r2SCAN+SOC gives In₂Pd₃ [P3̄m1] a unit cell volume (5 atoms) of 94.20 Å³ and a volume per atom of 18.84 Å³.
hybrid DFT (HSE06) predicts that Mg3Ga4O9 [P-1] has a unit cell volume (32 atoms) of 394.6 Å³ and a volume per atom of 12.33 Å³.
DFT (r2SCAN) predicts that ZrAgF6 [Fm-3m] (remark: doubtful) has a unit cell volume (32 atoms) of 596.2 Å³.
Stillinger-Weber (force field) gives HgCdS₂ [Pmn2₁] a unit cell volume of 199.9 Å³, a number of formula units Z of 2 and a volume per atom of 24.98 Å³.
DFT (r2SCAN) predicts that ZnPdRb₄Sb₂ [C2/m] has a unit cell volume of 585.0 Å³ and a number of formula units Z of 2.
SevenNet-l3i5 (machine-learned potential) predicts that AgLiAl₂O₄ [P6̄m2] has a unit cell volume (8 atoms) of 85.34 Å³ and a volume per atom of 10.67 Å³.
DFT (r2SCAN) gives ZnLiRbO₂ [I4̄m2] a unit cell volume of 140.5 Å³, a number of formula units Z of 2 and a volume per atom of 14.05 Å³.
MACE-MPA-0 (machine-learned potential) predicts that NbLuO₄ [P2/c] has a unit cell volume of 144.8 Å³, a number of formula units Z of 2 and a volume per atom of 12.07 Å³.
hybrid DFT (HSE06) gives Mo₃CsSe₃ [P6₃/m] a unit cell volume of 370.9 Å³ and a number of atoms in the cell of 14.
DFT (r2SCAN) predicts that Rh₉La₃P₂ [P3̄m1] has a unit cell volume of 243.2 Å³ and a number of formula units Z of 1.
DFT (r2SCAN) predicts that Cu5Cd2O8 [Immm] has a unit cell volume of 404.1 Å³ and a number of atoms in the cell of 30.
PET-OMat-S (machine-learned potential) gives SrRbAs [P4/nmm] a unit cell volume (6 atoms) of 243.5 Å³.